Computed values

r²SCAN+U predicts that Co2O7C2 (space group C2) has a hole mass (along a) of 4.1 m_e and a hole mass (along b) of 9.2 m_e.
r²SCAN+U gives Ni3Nd4O8 (space group I4/mmm) (remark: 4f levels left out; 4f moments left out) a gap slope with pressure of 5.6 meV/GPa, a calculated gap slope with log volume of -0.83 eV, a calculated least direct gap slope with log volume of -1.31 eV, a log moment slope with log volume of 0.20 and a hydrostatic bulk modulus of 149 GPa.